GaGeSb in P-3m1, #164, neutral Vac_Ga defect by r²SCAN+rVV10 -> total magnetic moment change ΔM upon vacancy formation 0.00 μB
Zr4TaN4 in I4/m, neutral N vacancy by r2SCAN meta-GGA -> total magnetic moment change ΔM upon vacancy formation 0.00 μB
PtScSi in Pnma, #62, neutral Vac_Pt defect by r2SCAN meta-GGA -> total magnetic moment change ΔM upon vacancy formation 0.00 μB
Al2FeRh in I4/mmm, #139, neutral Vac_Fe defect by r2SCAN meta-GGA -> total magnetic moment change ΔM upon vacancy formation 2.13 μB